Simulation summary

β-magnesium molybdate, neutral vacant Mg site, 4g position, fractional coordinates 0, 0.18, 0, Mg-rich chemical potential
functional: DFT-r2SCAN
change in total magnetic moment: 0.0 μ_B

BaLa2ZnS5 (space group I4/mcm), neutral Ba vacancy, Ba-rich
functional: DFT-r2SCAN
change in total magnetic moment: 0.0 μ_B

In4GeSb2Te (space group I-42m), neutral Te vacancy, Te-rich
functional: r2SCAN+rVV10
change in total magnetic moment: 0.0 μ_B